crystal; symmetry; method; unit cell volume (14 atoms) [Å³]
GeBiSbSe4; I-4m2; DFT (PBE); 394.7